Computed values

1. β-LiUO2(AsO4): DFT-r2SCAN energy above the ground-state hull 0.0 meV/atom, E_coh 5.41 eV per atom, mass density 5.29 g cm⁻³, spin-orbit-corrected formation energy per atom -2.427 eV per atom
2. Li2BeTiO4 (I-4): r2SCAN shifted to the HSE06 gap n(0) 1.82, ε_∞ 3.30, 589 nm refractive index 1.85, birefringence Δn at long wavelengths 0.029, birefringence at a wavelength of 589 nm 0.031, Abbe number V_d 43
3. K2Fe3O4 (Ibam): r2SCAN+U net spin moment 0.00 μB per atom
4. Im-3m Ta(100) on I4/mmm In(001): r2SCAN+rVV10 work of separation 2.95 J m-2, shortest nearest-neighbour distance across the interface 2.98 angstrom, Φ(film) − Φ(substrate) 0.02 eV
5. Cs2MnZr3O8 (R3m): r2SCAN+U electron occupation of the 5p subshell per cesium atom 5.9, occupied Cs 5p band center relative to the valence band maximum -8.32 eV, electron occupation of the 3d subshell per manganese atom 5.2, occupied Mn 3d band center relative to the valence band maximum -2.34 eV, electron occupation of the 4d subshell per zirconium atom 1.8, occupied Zr 4d band center relative to the valence band maximum -4.05 eV
6. FeGa2S4 (P-3m1): DFT-HSE06 calculated E_g (direct) 1.90 eV
7. Pb5STe3Se (Imm2): DFT-PBEsol (remark: doubtful: the gap is so narrow that the bands may be inverted) CBM effective mass 0.14 m0
8. Ba3Sn2 (P4/mbm), (210) surface: r2SCAN+rVV10 work function 2.28 eV
9. PbWF5 (C2/c): DFT-HSE06 calculated E_g (direct) 2.66 eV
10. GaAlSe3 (Cc): DFT-PBEsol ε_s 10.9
11. PdHgIn4 (P4/mmm): DFT-PBEsol average volume per atom 23.8 Å^3/atom
12. CdHg2Zn3S6 (P3m1): PBEsol+U CBM effective mass 0.08 m0